Simulation summary

D019 Co$_{3}$Mo
functional: DFT (PBEsol)
unit cell volume: 88.46 Å³
number of formula units Z: 2

BaSr$_{2}$Zr$_{3}$O$_{9}$ [P$\bar{3}$m1, #164]
functional: DFT (PBE)
unit cell volume (Z = 1): 221.6 Å³
volume per atom: 14.77 Å³

Na$_{5}$AlO$_{4}$ [Pmmn, #59]
functional: DFT (PBE)
unit cell volume (20 atoms): 282.8 Å³

CsCd$_{4}$As$_{3}$ [P4/mmm, #123]
functional: SCAN+rVV10
unit cell volume: 218.2 Å³
number of atoms in the cell: 8

Cs2SiSe2S [C2/m]
functional: r2SCAN+rVV10
unit cell volume (24 atoms): 845.3 Å³
volume per atom: 35.22 Å³

BaZrWN$_{4}$ [P2$_{1}$2$_{1}$2$_{1}$, #19]
functional: DFT (r2SCAN)
unit cell volume (Z = 4): 454.4 Å³

C$_{2}$H$_{4}$O$_{3}$Se [P$\bar{1}$, #2]
functional: r2SCAN+rVV10
unit cell volume: 206.2 Å³
number of formula units Z: 2

Ca$_{2}$Zn$_{3}$O$_{5}$ [R3m, #160]
functional: rigid-ion Morse (force field)
unit cell volume (hexagonal axes, Z = 3): 425.2 Å³
volume per atom: 14.17 Å³

zincblende ZnS
functional: DFT-LDA
unit cell volume: 148.8 Å³
number of formula units Z: 4

GeBi$_{2}$Se$_{4}$ [R$\bar{3}$m, #166]
functional: GFN1-xTB (tight binding)
unit cell volume (hexagonal axes): 500.9 Å³
number of formula units Z: 3

wurtzite-stannite Cu$_{2}$CdGeS$_{4}$ [Pmn2$_{1}$, #31]
functional: BEEF-vdW
unit cell volume (16 atoms): 334.1 Å³

Mg$_{4}$Al [I4/m, #87]
functional: DFT-LDA
unit cell volume (Z = 2): 203.9 Å³

WTiSe2Te2 [P3m1]
functional: rev-vdW-DF2
unit cell volume: 141.8 Å³
number of atoms in the cell: 6
volume per atom: 23.64 Å³

Cs3U2SCl10 [I4/mmm]
functional: r2SCAN+U
unit cell volume (32 atoms): 1180 Å³
volume per atom: 36.87 Å³

Pt$_{5}$SiSb [P4/mmm, #123]
functional: DFT (r2SCAN)
unit cell volume: 112.9 Å³
number of atoms in the cell: 7

TiNb$_{5}$B$_{3}$ [R3, #146]
functional: DFT (r2SCAN)
unit cell volume (hexagonal axes, 27 atoms): 394.2 Å³